Computed values

Formula  Space group  Theory  net spin moment [Bohr magnetons per atom]
Cu2S3SiTeZn  #8  HSE06  0.0
La13Au2  P-1  r2SCAN  0.0